DFT results

| Formula | Space group | Theory | Remark | Result |
|---|---|---|---|---|
| alpha-Li2O | - | BEEF-vdW | - | volume of the conventional unit cell (Z = 4) 100.6 Å³ |
| Cd5SSe2Te2 | R3m, #160 | rVV10 | - | unit cell volume (hexagonal axes) 951.5 Å³; number of atoms in the cell 30 |
| Rb2PdI4 | P4/mmm, #123 | r2SCAN+rVV10 | - | cell volume V 307.7 Å³; number of atoms in the cell 7; volume per atom 43.96 Å³ |
| MgHg2S3 | Cc, #9 | DFT (PBEsol) | - | cell volume 586.2 Å³; number of atoms in the cell 24 |
| Zr2Ag | Cmcm, #63 | PET-OMAD-S (machine-learned potential) | - | unit cell volume (Z = 4) 240.1 Å³; volume per atom 20.01 Å³ |
| NbW2TiC4 | Cmm2, #35 | r2SCAN+SOC | - | unit cell volume (16 atoms) 172.3 Å³ |
| KO3Br | R3m, #160 | r2SCAN meta-GGA | - | cell volume V (hexagonal axes, Z = 3) 251.7 Å³; volume per atom 16.78 Å³ |
| Pd2Ni2AgIn5 | P3m1 | MACE-MPA-0 (machine-learned potential) | - | unit cell volume (Z = 1) 192.2 Å³ |
| SrAl2B2O7 | R32 | DFT (PBEsol) | - | unit cell volume (hexagonal axes, Z = 3) 501.5 Å³; volume per atom 13.93 Å³ |
| Cd4S2SeTe | P3m1 | DFT (PBEsol) | - | unit-cell volume 445.8 Å³; number of atoms in the cell 16; volume per atom 27.86 Å³ |
| InGa2AlAs4 | I-4, #82 | PET-OMat-S+D3(BJ) (machine-learned potential) | - | unit cell volume 387.0 Å³; number of formula units Z 2 |
| KAuBr2 | I4/mcm, #140 | r2SCAN+rVV10 | - | volume of the conventional unit cell (Z = 4) 492.2 Å³ |
| Hg4SiGe3Te4 | P3m1, #156 | r2SCAN+SOC | - | cell volume V 330.8 Å³; number of formula units Z 1; volume per atom 27.57 Å³ |
| Zr4NiPd | I422, #97 | r2SCAN meta-GGA | - | conventional cell volume (12 atoms) 231.1 Å³ |
| Y5SiTe4 | I4/m, #87 | r2SCAN+rVV10 | - | unit cell volume (20 atoms) 565.4 Å³ |
| Gd2HgPtAl8Ge4 | C2/m, #12 | HSE06 hybrid DFT | - | cell volume (32 atoms) 643.5 Å³ |
| MgZnSe2 | P63mc, #186 | PET-OMat-S (machine-learned potential) | - | unit cell volume 202.4 Å³; number of formula units Z 2 |
| C6H11NO2 | P21/c | r2SCAN+rVV10 | - | unit cell volume 608.8 Å³; number of atoms in the cell 80; volume per atom 7.610 Å³ |
| Nb2CoIr | Pmn21 | r2SCAN meta-GGA | - | unit cell volume (Z = 2) 122.5 Å³; volume per atom 15.32 Å³ |
| TiRh4Cd2Al | P4/mmm, #123 | r2SCAN meta-GGA | - | conventional cell volume (8 atoms) 120.8 Å³ |
| Nb5Ru6Pd | Immm, #71 | PET-OMat-S (machine-learned potential) | - | unit-cell volume (24 atoms) 381.6 Å³ |
| CsRbAu2Br2F4 | Cm | PET-MAD-S 1.6 (machine-learned potential) | - | volume of the conventional unit cell (20 atoms) 538.8 Å³; volume per atom 26.94 Å³ |
| HoOF | R-3m | r2SCAN meta-GGA | - | cell volume V (hexagonal axes, 18 atoms) 231.1 Å³ |
| PdSe | R3m, #160 | r2SCAN meta-GGA | - | unit cell volume (hexagonal axes, 18 atoms) 348.1 Å³; volume per atom 19.34 Å³ |
| half-Heusler ScPdBi | F-43m | r2SCAN meta-GGA | - | volume of the unit cell 270.7 Å³; number of formula units Z 4; volume per atom 22.56 Å³ |
| W2CoAsP2 | C2/m | DFT (PBE) | - | unit cell volume (24 atoms) 350.9 Å³ |
| Cs2SrI6 | P4/mnc, #128 | DFT (PBE) | - | volume of the unit cell (18 atoms) 1131 Å³ |
| Al5GaSe6 | Cm, #8 | rVV10 | doubtful: it relaxed to a cell whose proportions differ from the given one's by over 8% | volume of the unit cell (Z = 2) 619.2 Å³ |
| FeCoNi3 | R3m | SevenNet-l3i5 (machine-learned potential) | - | unit cell volume (hexagonal axes) 163.7 Å³; number of atoms in the cell 15; volume per atom 10.92 Å³ |
| Heusler Co2MnGe | - | SevenNet-l3i5 (machine-learned potential) | - | volume of the unit cell (Z = 4) 188.6 Å³; volume per atom 11.79 Å³ |
| ZnSb | Pnnm, #58 | r2SCAN meta-GGA | - | volume of the unit cell (Z = 4) 205.2 Å³ |
| α-V2O5 | Pmmn, #59 | r2SCAN meta-GGA | - | volume of the conventional unit cell (Z = 2) 178.4 Å³ |